DFT results

Hf3Au2In3 (P-62m) by r2SCAN meta-GGA -> plasma energy ħω_p 3.15 eV, √⟨v_F²⟩ 3.79 ×10⁵ m/s, figure of merit ρ_0λ 20.1 ×10⁻¹⁶ Ω m², ω_p,min 2.56 eV, maximum plasma energy ħω_p 4.08 eV, ρλ product along the best axis 11.9 ×10⁻¹⁶ Ω m²
Gd3PdAl3Ge2 (P-62m) by r2SCAN meta-GGA -> plasma energy ħω_p 2.12 eV, √⟨v_F²⟩ 3.25 ×10⁵ m/s, figure of merit ρ_0λ 37.8 ×10⁻¹⁶ Ω m², ω_p,min 2.10 eV, maximum plasma energy ħω_p 2.17 eV, ρλ product along the best axis 37.4 ×10⁻¹⁶ Ω m²
ZrAu (P4/nmm, no. 129) by r2SCAN meta-GGA -> plasma energy ħω_p 4.46 eV, √⟨v_F²⟩ 5.40 ×10⁵ m/s, figure of merit ρ_0λ 13.9 ×10⁻¹⁶ Ω m², ω_p,min 3.91 eV, maximum plasma energy ħω_p 4.71 eV, ρλ product along the best axis 12.3 ×10⁻¹⁶ Ω m²
Sc4Ni2PtZn (R-3m) by r2SCAN meta-GGA -> plasma energy ħω_p 3.59 eV, √⟨v_F²⟩ 3.68 ×10⁵ m/s, figure of merit ρ_0λ 15.3 ×10⁻¹⁶ Ω m², ω_p,min 3.56 eV, maximum plasma energy ħω_p 3.66 eV, ρλ product along the best axis 15.2 ×10⁻¹⁶ Ω m²
MgPdAu2 (P4/mmm, no. 123) by r2SCAN meta-GGA -> plasma energy ħω_p 5.79 eV, √⟨v_F²⟩ 10.7 ×10⁵ m/s, figure of merit ρ_0λ 16.6 ×10⁻¹⁶ Ω m², ω_p,min 4.30 eV, maximum plasma energy ħω_p 6.41 eV, ρλ product along the best axis 13.8 ×10⁻¹⁶ Ω m²
Sc4Mg3Pt (P4/mmm, no. 123) by r2SCAN meta-GGA -> plasma energy ħω_p 3.33 eV, √⟨v_F²⟩ 3.71 ×10⁵ m/s, figure of merit ρ_0λ 18.0 ×10⁻¹⁶ Ω m², ω_p,min 3.21 eV, maximum plasma energy ħω_p 3.38 eV, ρλ product along the best axis 17.3 ×10⁻¹⁶ Ω m²
LaCo2Ga9 (P6/mmm, no. 191) by r2SCAN meta-GGA -> plasma energy ħω_p 2.15 eV, √⟨v_F²⟩ 3.13 ×10⁵ m/s, figure of merit ρ_0λ 40.0 ×10⁻¹⁶ Ω m², ω_p,min 2.05 eV, maximum plasma energy ħω_p 2.19 eV, ρλ product along the best axis 38.3 ×10⁻¹⁶ Ω m²
Sr3Mn2ScO9 (P-3m1, no. 164) by r2SCAN+U -> plasma energy ħω_p 1.64 eV, √⟨v_F²⟩ 2.25 ×10⁵ m/s, figure of merit ρ_0λ 43.7 ×10⁻¹⁶ Ω m², ω_p,min 1.42 eV, maximum plasma energy ħω_p 1.74 eV, ρλ product along the best axis 39.4 ×10⁻¹⁶ Ω m²
VRh4Ga3 (P4/mmm) by r2SCAN meta-GGA -> plasma energy ħω_p 3.41 eV, √⟨v_F²⟩ 4.39 ×10⁵ m/s, figure of merit ρ_0λ 19.7 ×10⁻¹⁶ Ω m², ω_p,min 3.34 eV, maximum plasma energy ħω_p 3.44 eV, ρλ product along the best axis 18.9 ×10⁻¹⁶ Ω m²
Li4P3 (Pnma, no. 62) by r2SCAN meta-GGA -> plasma energy ħω_p 2.37 eV, √⟨v_F²⟩ 6.04 ×10⁵ m/s, figure of merit ρ_0λ 53.1 ×10⁻¹⁶ Ω m², ω_p,min 0.65 eV, maximum plasma energy ħω_p 3.98 eV, ρλ product along the best axis 18.9 ×10⁻¹⁶ Ω m²
ZrCoAl5 (P4/mmm, no. 123) by r2SCAN meta-GGA -> plasma energy ħω_p 4.87 eV, √⟨v_F²⟩ 7.25 ×10⁵ m/s, figure of merit ρ_0λ 15.5 ×10⁻¹⁶ Ω m², ω_p,min 3.69 eV, maximum plasma energy ħω_p 5.36 eV, ρλ product along the best axis 13.0 ×10⁻¹⁶ Ω m²
HfZn4 (Imma) by r2SCAN meta-GGA -> plasma energy ħω_p 4.27 eV, √⟨v_F²⟩ 5.21 ×10⁵ m/s, figure of merit ρ_0λ 15.9 ×10⁻¹⁶ Ω m², ω_p,min 4.13 eV, maximum plasma energy ħω_p 4.53 eV, ρλ product along the best axis 15.3 ×10⁻¹⁶ Ω m²